{"compound": "orthorhombic Li2AgPO4", "space_group": "Pmn21, orthorhombic", "method": "DFT-HSE06", "conventional cell volume (Z = 2) [Å³]": 177.3, "volume per atom [Å³]": 11.08}
{"compound": "cubic Hf4O", "space_group": "Pm-3m, cubic", "method": "MACE-MPA-0 (machine-learned potential)", "unit cell volume [Å³]": 89.82, "number of atoms in the cell": 5, "volume per atom [Å³]": 17.96}